Zn<sub>3</sub>Rb<sub>4</sub>F<sub>10</sub> (I4/mmm, No. 139) by r2SCAN meta-GGA -> Rb 4p electron count per atom (filled states) 6.0, occupied Rb 4p band center relative to the valence band maximum -7.81 eV, Zn 3d electron count per atom (filled states) 10, occupied Zn 3d band center relative to the valence band maximum -3.24 eV, F 2p electron count per atom (filled states) 5.8, occupied F 2p band center relative to the valence band maximum -2.27 eV
SnZn<sub>2</sub>Ag<sub>4</sub>SiO<sub>8</sub> (P1, No. 1) by r2SCAN meta-GGA -> excess enthalpy over a mechanical mixture of Pc Ag<sub>2</sub>ZnSiO<sub>4</sub> and Pc Ag<sub>2</sub>ZnSnO<sub>4</sub> 6.006 meV per atom